DFT results

When NiVSe2 in P21/m is calculated with r2SCAN meta-GGA, the total magnetic moment per atom is 0.27 μB/atom.
We ran r²SCAN+rVV10 on Sc2N in R-3m and found that its total magnetic moment per atom is 0.00 μB/atom.